Computed values

r²SCAN+rVV10 predicts that Eu2SbI (space group R-3m) has a volume of 36 Å^3/atom.

G0W0 from HSE06 predicts that CsMgH3 (space group Pm-3m) (start: HSE06) has a minimum direct G0W0 band gap (HSE06 starting point) of 6.35 eV and a difference between the lowest direct and fundamental band gaps (E_dir − E_g) from G₀W₀ on top of HSE06 of 2.02 eV.

DFT-r2SCAN predicts that Ti4MoSiB2 (space group I4/mcm) has a volume of 13 Å^3/atom.

r²SCAN+U predicts that LiCrCl3 (space group Cc) has a computed smallest direct band-gap energy E_g,dir of 0.95 eV.

DFT-PBEsol gives a sheet of SnS2 (+1.5% biaxial strain in its plane) a computed E_gap of 1.5 eV.

SevenNet-l3i5 (machine-learned potential) predicts that Mo2TaC2N (space group P-3m1) (remark: without LO-TO splitting) has a highest-frequency Γ mode without LO–TO splitting of 628 cm⁻¹.

DFT-PBE predicts that MnPTe3 (space group R-3) has a magnetization μ_0M (PBE) of 0.00 T.

DFT-r2SCAN predicts that KMn3O6 (space group P2/m) has a magnetic moment per atom of 0.0 μ_B/atom.

vdW-DF-C09 gives strontium chlorofluoride (SrClF) (space group F-43m) a computed E_gap of 5.9 eV.

DFT-r2SCAN gives Cs2Al4O7 (space group P-1) a computed E_gap of 2.8 eV.

mBJ gives MgBeSe2 (space group P3m1) a hole effective mass (harmonic mean over directions) of 0.706 m_e.

r²SCAN+rVV10 gives Cs2CaTa2O7 (space group I4/mmm) an elastic shear modulus of 55 GPa and an elastic modulus (E) of 135 GPa.

rev-vdW-DF2 gives Ta_Ti (site 3 of 3) in HfTi3Si2Ge2 (space group Pm) (8.33% Ta) (remark: doubtful: the average over energy may be far from the value at the Fermi level itself, and can even change the other way) a N(E) within ~0.4 eV of E_F of 0.475 states/eV per atom.

PBEsol, at 300 K with vibrations gives CdIn (space group P4/mmm) a finite-temperature volume V at 300 K (DFT-PBEsol, vibrations included) of 24.05 Å^3/atom.

DFT-PBEsol gives Ru2MoNi (space group P-6m2) a K_0 of 286 GPa.

DFT-r2SCAN predicts that ThPtSi (space group P-6m2) has a magnetic moment per atom of 0.0 μ_B/atom.

DFT-r2SCAN predicts that Lu7Pt3 (space group P63mc) has a maximum local magnetic moment of 0.15 μB, a saturation magnetisation μ_0M_s of 0.08 T, a modulus of the electron spin polarization P(E_F) of 35 % and an energy of the lowest non-ferromagnetic order relative to the ferromagnetic state of 25 meV per magnetic atom.

DFT-r2SCAN predicts that Sc3Be8Si2P6 (space group P-3m1) has a formation enthalpy of -0.6 eV per atom.

DFT-r2SCAN gives Nb2ZrCN2 (space group P3m1) a ρλ product along [001] of 7.907 10⁻¹⁶ Ω m².

DFT-r2SCAN predicts that Mo2RuCu (space group P4mm) (on the lattice of Ti2RuCu) has a computed E_gap of 0.0 eV.

DFT-r2SCAN gives BaMg2Sb2 (space group P-3m1) a magnetic moment per atom of 0.0 μ_B/atom.

DFT-r2SCAN gives NaSnN (space group P63mc) a theoretical density of 4.89 g/cc, an energy above the convex hull of competing phases of 17 meV atom⁻¹ and a crystal binding energy relative to isolated atoms of 3.21 eV per atom.

PBE+D3(BJ) gives a 2D form of PdTa2S3Se3 (space group Cm) (1 layer) a N(E) within ~0.2 eV of E_F of 0.147 states/eV per atom.

DFT-r2SCAN predicts that Cs2LiPS4 (space group C2/c) has a formation enthalpy of -1.2 eV per atom.